Computed values

Within HSE06 hybrid DFT, S8V9 (P1, #1) is found to have a computed least direct gap of 0.78 eV. Sr3AlSn2 (Pnma) was studied in r2SCAN meta-GGA, where its field gradient Vzz (Al) equals 0.71 ×10²¹ V/m², its field gradient's asymmetry (Al) equals 0.40, its quadrupole coupling size (Al) equals 2.52 MHz and its highest NQR line (Al) equals 0.735 MHz. Within HSE06 hybrid DFT, Au4KNb2S8Tl (Pm, #6) is found to have a lowest optical phonon at the zone centre (negative if imaginary) of -30.29 cm⁻¹. BNU (Cmcm, #63) was studied in r2SCAN meta-GGA, where its bulk modulus equals 191 GPa.